Calculated properties

orthorhombic ThRa2O4 [Pbam] by r2SCAN => conventional cell volume (14 atoms) 287.1 Å³, volume per atom 20.51 Å³